RuAg2O2F4 (space group C2/m) / r2SCAN+rVV10 / shear modulus: 7.1 GPa / Young's modulus: 19.6 GPa / Poisson ratio: 0.38 / density: 5.76 g/cm³ / hydrostatic bulk modulus: 25.7 GPa / universal anisotropy index: 4.2
barium thulium nickel oxide (BaTm2NiO5) (space group Immm) / r2SCAN+U / shear modulus: 82 GPa / Young's modulus: 210 GPa
terbium cobalt carbide (Tb4Co2C3) (space group P2/m) / r2SCAN meta-GGA / shear modulus: 46 GPa / Young's modulus: 119 GPa
calcium aluminum silicide (Ca2Al3Si) (space group P6/mmm) / r2SCAN meta-GGA / shear modulus: 38 GPa / Young's modulus: 91 GPa
V-Mo compound VMo3 (space group Fm-3m) / r2SCAN meta-GGA / shear modulus: 109 GPa / Young's modulus: 287 GPa / Poisson ratio: 0.31 / density: 9.38 g/cm³ / hydrostatic bulk modulus: 258 GPa / universal anisotropy index: 0.43
WCr3 (space group Fm-3m) / r2SCAN meta-GGA / shear modulus: 131 GPa / Young's modulus: 315 GPa / Poisson ratio: 0.20 / density: 10.5 g/cm³ / hydrostatic bulk modulus: 174 GPa / universal anisotropy index: 0.21
LaRh2SnP (space group P4/nmm) / r2SCAN meta-GGA / shear modulus: 54.5 GPa / Young's modulus: 143 GPa / Poisson ratio: 0.31 / density: 8.36 g/cm³ / hydrostatic bulk modulus: 128 GPa / universal anisotropy index: 0.06
yttrium scandium phosphide (Y5ScP6) (space group C2/m) / r2SCAN meta-GGA / shear modulus: 64.2 GPa / Young's modulus: 156 GPa / Poisson ratio: 0.21 / density: 4.20 g/cm³ / hydrostatic bulk modulus: 91.1 GPa / universal anisotropy index: 0.34
Y-W-Ir compound Y2WIr3 (space group R-3m) / r2SCAN meta-GGA / shear modulus: 88 GPa / Young's modulus: 231 GPa
MgBa3Ge2O8 (space group P-3) / r2SCAN meta-GGA / shear modulus: 51.5 GPa / Young's modulus: 130 GPa / Poisson ratio: 0.26 / density: 5.62 g/cm³ / hydrostatic bulk modulus: 91.3 GPa / universal anisotropy index: 0.42
Sr-Ir-Cu compound SrIr3Cu2 (space group P6/mmm) / r2SCAN meta-GGA / shear modulus: 67.1 GPa / Young's modulus: 178 GPa / Poisson ratio: 0.33 / density: 13.1 g/cm³ / hydrostatic bulk modulus: 170 GPa / universal anisotropy index: 0.22
Al2MgSiN4 (space group I-42m) / r2SCAN meta-GGA / shear modulus: 120 GPa / Young's modulus: 301 GPa / Poisson ratio: 0.25 / density: 3.21 g/cm³ / hydrostatic bulk modulus: 202 GPa / universal anisotropy index: 1.5
Rh4Ir3Zn (space group C2/m) / r2SCAN meta-GGA / shear modulus: 155 GPa / Young's modulus: 395 GPa / Poisson ratio: 0.27 / density: 15.8 g/cm³ / hydrostatic bulk modulus: 290 GPa / universal anisotropy index: 0.32
strontium zinc phosphide (SrZn2P2) (space group I4/mmm) / r2SCAN meta-GGA / shear modulus: 22.4 GPa / Young's modulus: 60.0 GPa / Poisson ratio: 0.34 / density: 4.65 g/cm³ / hydrostatic bulk modulus: 62.8 GPa / universal anisotropy index: 6.3
SrPd2Zn2 (space group I4/mmm) / r2SCAN meta-GGA / shear modulus: 29.9 GPa / Young's modulus: 79.8 GPa / Poisson ratio: 0.33 / density: 7.27 g/cm³ / hydrostatic bulk modulus: 78.5 GPa / universal anisotropy index: 0.10
strontium hexafluorotitanate (SrTiF6) (space group Fm-3m) / r2SCAN meta-GGA / shear modulus: 19.8 GPa / Young's modulus: 52.9 GPa / Poisson ratio: 0.34 / density: 2.63 g/cm³ / hydrostatic bulk modulus: 53.5 GPa / universal anisotropy index: 11